Rh2SrV (P4/mmm, tetragonal) by DFT (r2SCAN) -> volume per atom 17.7 A^3/atom
Ba3Gd3NaO20Si6 (Ama2, orthorhombic) by DFT (r2SCAN) -> magnetic moment 0.00 μB per atom
4H-carborundum, F-vacancy pair (F_C–V_Si) by hybrid DFT (HSE06) (remark: v_Si can rearrange into a lower defect) -> binding energy (F_C^{+2} + V_Si^{0} → (F_C–V_Si)^{+2}, energy released on pairing) 4.13 eV, binding energy (F_C^{+1} + V_Si^{0} → (F_C–V_Si)^{+1}, energy released on pairing) 4.41 eV, binding energy (F_C^{+1} + V_Si^{-1} → (F_C–V_Si)^{0}, energy released on pairing) 3.98 eV, binding energy (F_C^{+1} + V_Si^{-2} → (F_C–V_Si)^{-1}, energy released on pairing) 4.37 eV, binding energy (F_C^{+1} + V_Si^{-3} → (F_C–V_Si)^{-2}, energy released on pairing) 4.35 eV, binding energy (F_C^{0} + V_Si^{-3} → (F_C–V_Si)^{-3}, energy released on pairing) 4.37 eV
S4TiV (C2/m, monoclinic) by r2SCAN+rVV10 -> n(Ti 3d) per atom summed over filled states 2.7, n(V 3d) per atom summed over filled states 3.7, occupied V 3d band centre relative to E_F -2.66 eV, n(S 3p) per atom summed over filled states 4.5, occupied S 3p band centre relative to E_F -3.08 eV